compound & symmetry & theory & remark & result \\
\hline
VSnSe$_3$Te & Pm, monoclinic & rev-vdW-DF2 & - & conventional cell volume 147.5 Å³; number of formula units Z 1 \\
ytterbium nickel hydride (Yb$_2$NiH$_6$) & I4/mmm, tetragonal & r2SCAN & - & volume of the unit cell (Z = 2) 164.3 Å³; volume per atom 9.130 Å³ \\
barium iron oxide (BaFe$_2$O$_6$) & P$\bar{3}$1m, trigonal & PBEsol & not the ground state & unit-cell volume (Z = 1) 118.3 Å³; volume per atom 13.14 Å³ \\
CsTe2O6 & Fd-3m & r2SCAN & - & conventional cell volume 1140 Å³; number of atoms in the cell 72; volume per atom 15.83 Å³ \\
lithium chromium oxide & I4$_1$/amd, tetragonal & r2SCAN & - & unit cell volume (16 atoms) 135.2 Å³ \\
copper gold sulfide (CuAuS) & Cmcm, orthorhombic & r2SCAN+rVV10 & - & unit cell volume 217.6 Å³; number of formula units Z 4; volume per atom 18.13 Å³ \\
CuTe$_2$S & Cm, monoclinic & HSE06 & - & unit cell volume 197.2 Å³; number of atoms in the cell 8 \\
TaPd$_2$Ga intermetallic & P4/mmm, tetragonal & PBEsol & - & unit cell volume (4 atoms) 59.90 Å³; volume per atom 14.97 Å³ \\
Mo6CoAl & Pm-3 & MACE-MPA-0 (machine-learned potential) & - & unit cell volume (Z = 1) 119.8 Å³ \\
1T-TaSe2 & P-3m1 & sX-LDA & - & cell volume 62.67 Å³; number of formula units Z 1 \\
tantalum & Fm$\bar{3}$m, cubic & SCAN & - & conventional cell volume (4 atoms) 72.47 Å³ \\
TaTiRu$_6$ intermetallic & Pmm2, orthorhombic & r2SCAN & - & cell volume 114.7 Å³; number of formula units Z 1 \\
antimony arsenide & R3m, rhombohedral & PET-OMat-S (machine-learned potential) & - & cell volume V (hexagonal axes, 6 atoms) 158.9 Å³; volume per atom 26.49 Å³ \\
HoMnO3 & P63cm & rVV10 & - & cell volume 377.4 Å³; number of atoms in the cell 30; volume per atom 12.58 Å³ \\
thallium indium telluride (TlIn$_3$Te$_6$) & Pm, monoclinic & r2SCAN & - & unit cell volume 512.2 Å³; number of atoms in the cell 10 \\
In2GaAsSb2 & Imm2 & PET-OMat-S (machine-learned potential) & - & cell volume V (12 atoms) 383.0 Å³ \\
sodium aluminate & Pbca, orthorhombic & r2SCAN & - & volume of the conventional unit cell 765.4 Å³; number of atoms in the cell 64 \\
MnPdNi$_4$ intermetallic & F$\bar{4}$3m, cubic & r2SCAN & doubtful & unit cell volume 289.0 Å³; number of formula units Z 4 \\
cubic perovskite cesium cadmium fluoride & - & PET-MAD-S 1.6+D3(BJ) (machine-learned potential) & - & conventional cell volume 88.50 Å³; number of formula units Z 1 \\
beryllium mercury selenide (BeHg$_4$Se$_5$) & I$\bar{4}$, tetragonal & PET-OMAD-S (machine-learned potential) & - & cell volume V (Z = 2) 515.0 Å³; volume per atom 25.75 Å³ \\
Fe$_2$SiSe & Cmcm, orthorhombic & r2SCAN & - & cell volume (16 atoms) 234.3 Å³ \\
mercury zinc telluride (Hg$_4$ZnTe$_5$) & I$\bar{4}$m2, tetragonal & PET-MAD-S 1.6 (machine-learned potential) & - & conventional cell volume 680.4 Å³; number of formula units Z 2 \\
YCuIn intermetallic & P6$_3$/mmc, hexagonal & AM05 & - & unit-cell volume 125.2 Å³; number of formula units Z 2 \\
terbium phosphate & Cmcm, orthorhombic & r2SCAN & - & volume of the unit cell 292.6 Å³; number of formula units Z 4; volume per atom 12.19 Å³ \\